DFT results

With r²SCAN, we obtain for CuTa3S6 (space group Cmc21) a unit cell volume of 761.2 Å³ and a number of formula units Z of 4. Calculations on Ga2AlN2Sb (space group P3m1) with GGA-PBE yield a unit cell volume of 100.3 Å³ and a number of atoms in the cell of 6. With B3PW91, we obtain for BSi2As (space group I-42d) a unit cell volume of 259.7 Å³ and a number of formula units Z of 4. Calculations on Ge2BiSb3Te8 (space group C222) with r²SCAN yield a unit cell volume of 905.6 Å³ and a number of formula units Z of 2. Calculations on Ir12FeCo2 (space group I4/m) with PET-OMat-S (machine-learned potential) yield a unit cell volume of 414.5 Å³ and a number of atoms in the cell of 30. With r2SCAN+U, we obtain for LaMoO3 (space group Pnma) a unit cell volume of 269.2 Å³ and a number of atoms in the cell of 20. With r²SCAN, we obtain for CaGeP2S6 (space group P1) a unit cell volume (10 atoms) of 247.1 Å³. Calculations on Heusler ScNi2Ga with PET-OMAD-S (machine-learned potential) yield a unit cell volume (16 atoms) of 211.7 Å³ and a volume per atom of 13.23 Å³. With GGA-PBEsol, we obtain for VRh (space group Pm-3m) a unit cell volume of 27.10 Å³ and a number of formula units Z of 1. With PET-OMat-S (machine-learned potential), we obtain for InGa5PSb5 (space group Pmm2) a unit cell volume (12 atoms) of 352.4 Å³. Calculations on FeB-type HfSi (space group Pnma) with SevenNet-0 (machine-learned potential) yield a unit cell volume of 137.6 Å³ and a number of atoms in the cell of 8. With DFT-LDA, we obtain for BaCaNi (space group P21/m) a unit cell volume of 186.3 Å³, a number of formula units Z of 2 and a volume per atom of 31.05 Å³. With GGA-PBEsol, we obtain for YSc2InN4 (space group P4/mmm) a unit cell volume (Z = 1) of 99.33 Å³. Calculations on Sc2Pb (space group P63/mmc) with r²SCAN yield a unit cell volume (6 atoms) of 140.2 Å³. With r2SCAN+U+rVV10, we obtain for CsRb2FeCl5 (space group I4/mcm) a unit cell volume of 1105 Å³ and a number of formula units Z of 4. With SCAN, we obtain for Ca2CdNSb (space group P4/mmm) a unit cell volume (5 atoms) of 107.7 Å³ and a volume per atom of 21.54 Å³. Calculations on Ga2AlNAs2 (space group P3m1) with GGA-PBEsol yield a unit cell volume of 111.8 Å³ and a number of atoms in the cell of 6. With revTPSS, we obtain for zincblende GaN (space group F-43m) a unit cell volume of 92.46 Å³ and a number of formula units Z of 4. Calculations on Pd3Au3Zn2Al4 (space group P4/mmm) with r²SCAN yield a unit cell volume (24 atoms) of 358.8 Å³. Calculations on RaBa2Cl6 (space group I4/mmm) with r2SCAN0 yield a unit cell volume (Z = 2) of 605.2 Å³. Calculations on LiTi3N4 (space group C2/m) with r²SCAN yield a unit cell volume of 148.6 Å³ and a number of formula units Z of 2. With r²SCAN, we obtain for MgCu4Zn8 (space group I4/m) a unit cell volume of 349.4 Å³ and a number of formula units Z of 2. With r²SCAN, we obtain for MgAlSi (space group Pnma) a unit cell volume of 210.1 Å³, a number of atoms in the cell of 12 and a volume per atom of 17.51 Å³. Calculations on Co6PtGe4 (space group P3m1) with GGA-PBEsol yield a unit cell volume (Z = 1) of 139.6 Å³ and a volume per atom of 12.69 Å³.